With HSE06 hybrid DFT, we obtain for hP12-WB2 (space group P63/mmc) a conventional cell volume of 108.7 Å³ and a number of atoms in the cell of 12.
Calculations on ZrSi4C5 (space group I-4) with PET-MAD-S 1.6 (machine-learned potential) yield a unit cell volume (Z = 2) of 227.5 Å³.